| Compound | Space group | Theory | Result |
|---|---|---|---|
| Na3AgI3Br | Pm-3m | vdW-DF-cx | unit cell volume (8 atoms) 243.9 Å³ |
| GaZr<sub>3</sub>N<sub>5</sub> | C2/m | r2SCAN | unit cell volume 899.3 Å³; number of atoms in the cell 72 |
| Li3RhHg4 | Im-3m | r2SCAN | cell volume 271.5 Å³; number of atoms in the cell 16; volume per atom 16.97 Å³ |
| bunsenite (nickelous oxide) | - | r2SCAN | volume of the unit cell (Z = 4) 72.16 Å³ |